When GaAl3As4 (space group P-4m2) is calculated with DFT (PBEsol), the lowest optical phonon at the zone centre (negative if imaginary) is 71.22 cm⁻¹, the mean lattice thermal conductivity at 300 K is 38.28 W/(m K), the lattice thermal conductivity across the c axis at 300 K is 40.32 W/(m K), the lattice thermal conductivity along the c axis at 300 K is 34.20 W/(m K) and the mean lattice thermal conductivity at 300 K with a single isotope of each element is 38.55 W/(m K).
When Ti₇Ge (space group Pm3̄) (on the lattice of V7Ge) is calculated with HSE06 hybrid DFT, the lowest optical phonon at the zone centre (negative if imaginary) is -84.33 cm⁻¹.
We ran HSE06 hybrid DFT on nickel germanate (Ni₂GeO₄) (space group Fd3̄m) and found that its lowest optical phonon at the zone centre (negative if imaginary) is 167.1 cm⁻¹.
We ran PET-OMat-S (machine-learned potential) on MoGaB₄ (space group Immm) and found that its lowest optical phonon at the zone centre (negative if imaginary) is 86.30 cm⁻¹.
When ScW (space group P4/nmm) (on the lattice of TiW) is calculated with DFT (PBEsol), the lowest optical phonon at the zone centre (negative if imaginary) is 141.9 cm⁻¹, the resistivity from phonons at 300 K (in the basal plane) is 11.77 μΩ cm, the resistivity from phonons at 300 K (along c) is 23.24 μΩ cm, the electron-phonon coupling constant λ is 0.330 and the electrons' mean free path at 300 K is 7.506 nm.
When CsHF (space group C2/m) (at 3 GPa) is calculated with DFT (PBEsol), the lowest optical phonon at the zone centre (negative if imaginary) is 35.29 cm⁻¹, the mean electronic relative permittivity is 2.542 and the long-wavelength refractive index (mean over directions) is 1.595.
When Ta4RhAu3 (space group I4/mmm) is calculated with SevenNet-0 (machine-learned potential) (remark: doubtful: it relaxed to a cell whose proportions differ from the given one's by over 8%), the lowest optical phonon at the zone centre (negative if imaginary) is 11.91 cm⁻¹.
We ran HSE06 hybrid DFT on ScPt5P (space group P4/mmm) and found that its lowest optical phonon at the zone centre (negative if imaginary) is 75.26 cm⁻¹.
We ran DFT (PBEsol) on LuScNb2O8 (space group Cm) and found that its lowest optical phonon at the zone centre (negative if imaginary) is 66.51 cm⁻¹, its mean electronic relative permittivity is 4.544 and its long-wavelength refractive index (mean over directions) is 2.132.
When ordered Ba₀.₇₅Sr₀.₂₅C₂ (space group C2) (+5.4% shear strain between [100] and [010]) is calculated with HSE06 hybrid DFT, the lowest optical phonon at the zone centre (negative if imaginary) is 41.93 cm⁻¹.
We ran PET-OMAD-S (machine-learned potential) on rock-salt SnSe (space group Fm-3m) (-1.2% uniaxial strain along [110]) and found that its lowest optical phonon at the zone centre (negative if imaginary) is 15.58 cm⁻¹.
When CaRu₂GeAs (space group I4mm) (+1% biaxial strain in the (100) plane, other dimensions held) is calculated with DFT (PBEsol), the lowest optical phonon at the zone centre (negative if imaginary) is 137.5 cm⁻¹.
When GaAl₄N₂P₃ (space group I4̄m2) (+1.6% biaxial strain in the (001) plane, other dimensions held) is calculated with DFT (PBEsol), the lowest optical phonon at the zone centre (negative if imaginary) is 91.82 cm⁻¹.
When Nb₂WO₈ (space group Cm) is calculated with r2SCAN meta-GGA, the lowest optical phonon at the zone centre (negative if imaginary) is -156.7 cm⁻¹, the mean electronic relative permittivity is 5.041 and the long-wavelength refractive index (mean over directions) is 2.245.
When MgCd₃Hg₂S₆ (space group P3m1) (+1.6% uniaxial strain along [11-20], other dimensions held) is calculated with r2SCAN meta-GGA, the lowest optical phonon at the zone centre (negative if imaginary) is 20.98 cm⁻¹.
When Na₂YInO₄ (space group P2/m) (on the lattice of Na2YBiO4) is calculated with DFT (PBEsol), the lowest optical phonon at the zone centre (negative if imaginary) is 94.25 cm⁻¹, the mean electronic relative permittivity is 3.998 and the long-wavelength refractive index (mean over directions) is 1.999.
We ran DFT (PBEsol) on Rb₂K₂OBr₂ (space group I4/mmm) and found that its lowest optical phonon at the zone centre (negative if imaginary) is 42.12 cm⁻¹.
When Y₅C (space group R3̄m) is calculated with r2SCAN+D3(BJ), the lowest optical phonon at the zone centre (negative if imaginary) is 27.49 cm⁻¹.
We ran MACE-MPA-0 (machine-learned potential) on zinc-blende GaSb (space group F-43m) (+4.5% shear strain between [110] and [001]) and found that its lowest optical phonon at the zone centre (negative if imaginary) is 196.3 cm⁻¹.
When lithium peroxide (LiO) (space group P6̄m2) (at 4 GPa) is calculated with DFT (PBEsol), the lowest optical phonon at the zone centre (negative if imaginary) is 237.5 cm⁻¹ and the lattice thermal conductivity across the c axis at 300 K is 7.331 W/(m K).
When Sn₂TiS₂Se₄ (space group P3̄m1) (+3% biaxial strain in the (0001) plane) is calculated with rVV10, the lowest optical phonon at the zone centre (negative if imaginary) is -141.4 cm⁻¹.
We ran r2SCAN meta-GGA on indium sulfide (In₂S₃) (space group C2/m) and found that its lowest optical phonon at the zone centre (negative if imaginary) is 43.41 cm⁻¹, its mean electronic relative permittivity is 7.096 and its long-wavelength refractive index (mean over directions) is 2.664. In experiments on In2S3 (β, I41/amd), the electronic permittivity is 6.5 (300 K, n-type). In experiments on In2S3 (γ, P-3m1), the refractive index is 2.84 (300 K, Sb-doped).
We ran PET-OMat-S (machine-learned potential) on V₃W₅ (space group Im3̄m) (-1.5% biaxial strain in the (110) plane) and found that its lowest optical phonon at the zone centre (negative if imaginary) is 140.2 cm⁻¹.
When Co₇In (space group Fm3̄m) (on the lattice of Rh7In) is calculated with HSE06 hybrid DFT, the lowest optical phonon at the zone centre (negative if imaginary) is 83.86 cm⁻¹.
We ran r2SCAN+D3(BJ) on Ca3PBr3 (space group Pm-3m) (-1.5% uniaxial strain along [001]) and found that its lowest optical phonon at the zone centre (negative if imaginary) is 40.52 cm⁻¹, its mean electronic relative permittivity is 4.538 and its long-wavelength refractive index (mean over directions) is 2.130.
When TaB (space group Cmcm) is calculated with HSE06 hybrid DFT, the lowest optical phonon at the zone centre (negative if imaginary) is 165.2 cm⁻¹.
When ordered W₀.₂₅Mo₀.₇₅S₂ (space group P6̄m2) (+1.12% shear strain between [1-100] and [0001]) is calculated with rVV10, the lowest optical phonon at the zone centre (negative if imaginary) is 17.71 cm⁻¹.
When Sb₂GaN₂As (space group P3m1) is calculated with HSEsol, the lowest optical phonon at the zone centre (negative if imaginary) is 75.10 cm⁻¹.
We ran r2SCAN+D3(BJ) on ordered Ti₀.₅Zr₀.₅S₀.₅Se₁.₅ (space group P3m1) (on the lattice of TiMoSSe3) and found that its lowest optical phonon at the zone centre (negative if imaginary) is 23.54 cm⁻¹.
We ran DFT (PBEsol) on Ir₆Zn₃ZrAl₂ (space group Immm) and found that its lowest optical phonon at the zone centre (negative if imaginary) is 82.84 cm⁻¹.
When Y₂ScTiO₆ (space group R3̄) is calculated with SevenNet-l3i5+D3(BJ) (machine-learned potential), the lowest optical phonon at the zone centre (negative if imaginary) is 93.84 cm⁻¹.
We ran DFT (PBEsol) on GeSiC (space group P3m1) (-3% uniaxial strain along [0001]) and found that its lowest optical phonon at the zone centre (negative if imaginary) is 76.37 cm⁻¹.